Calculated properties

| Crystal | Space group | Theory | Result |
|---|---|---|---|
| Al3Cu2 | R-3m | r2SCAN | mean Bader basin volume (Cu) 17.9 Å³; mean Bader basin volume (Al) 11.2 Å³ |
| Zr3TlS | Cmcm | r2SCAN | mean Bader basin volume (Zr) 18.0 Å³; mean Bader basin volume (Tl) 31.1 Å³; mean Bader basin volume (S) 21.1 Å³ |
| Pt(NH3)2(OH)Cl·H2O | P21/c | r2SCAN+rVV10 | mean Bader basin volume (N) 14.0 Å³; mean Bader basin volume (H) 2.8 Å³; mean Bader basin volume (Pt) 20.9 Å³; mean Bader basin volume (O) 17.3 Å³; mean Bader basin volume (Cl) 31.1 Å³ |
| SrZnAsH | P4/nmm | r2SCAN | mean Bader basin volume (Sr) 18.9 Å³; mean Bader basin volume (Zn) 14.4 Å³; mean Bader basin volume (As) 30.1 Å³; mean Bader basin volume (H) 12.1 Å³ |
| V4Ba3O13 | C2/c | r2SCAN | mean Bader basin volume (Ba) 24.7 Å³; mean Bader basin volume (V) 7.8 Å³; mean Bader basin volume (O) 17.8 Å³ |
| Au2LaCa2 | P21/m | r2SCAN | mean Bader basin volume (Ca) 16.8 Å³; mean Bader basin volume (La) 30.3 Å³; mean Bader basin volume (Au) 43.0 Å³ |
| Bi2LaCs3Te6 | C2/m | r2SCAN+rVV10 | mean Bader basin volume (Cs) 40.9 Å³; mean Bader basin volume (La) 24.1 Å³; mean Bader basin volume (Bi) 27.0 Å³; mean Bader basin volume (Te) 49.0 Å³ |
| Ti2WP2 | P4/mbm | r2SCAN | mean Bader basin volume (Ti) 9.4 Å³; mean Bader basin volume (W) 18.0 Å³; mean Bader basin volume (P) 16.8 Å³ |
| Na3BP2 | P21/c | r2SCAN | mean Bader basin volume (Na) 10.6 Å³; mean Bader basin volume (B) 22.3 Å³; mean Bader basin volume (P) 41.4 Å³ |
| Al6YSr | Pmm2 | r2SCAN | mean Bader basin volume (Sr) 19.1 Å³; mean Bader basin volume (Y) 18.1 Å³; mean Bader basin volume (Al) 22.3 Å³ |
| C20H14F2O3 | P-1 | r2SCAN+rVV10 | mean Bader basin volume (C) 10.1 Å³; mean Bader basin volume (H) 6.3 Å³; mean Bader basin volume (O) 14.5 Å³; mean Bader basin volume (F) 16.6 Å³ |
| InAg2NaF6 | P21/c | r2SCAN | mean Bader basin volume (Na) 7.7 Å³; mean Bader basin volume (Ag) 19.3 Å³; mean Bader basin volume (In) 10.9 Å³; mean Bader basin volume (F) 14.0 Å³ |
| Eu2MgNpO6 | C2/m | r2SCAN+U | mean Bader basin volume (Eu) 16.9 Å³; mean Bader basin volume (Mg) 4.7 Å³; mean Bader basin volume (Np) 14.6 Å³; mean Bader basin volume (O) 13.8 Å³ |
| CrMgNa2H6 | P4/mmm | r2SCAN | mean Bader basin volume (Na) 9.2 Å³; mean Bader basin volume (Mg) 5.7 Å³; mean Bader basin volume (Cr) 13.0 Å³; mean Bader basin volume (H) 11.4 Å³ |
| VRu2Rh | P4/mmm | r2SCAN | mean Bader basin volume (V) 9.1 Å³; mean Bader basin volume (Ru) 14.8 Å³; mean Bader basin volume (Rh) 15.0 Å³ |
| Mo2Ba2F11 | P32 | r2SCAN+U | mean Bader basin volume (Ba) 25.5 Å³; mean Bader basin volume (Mo) 11.8 Å³; mean Bader basin volume (F) 15.1 Å³ |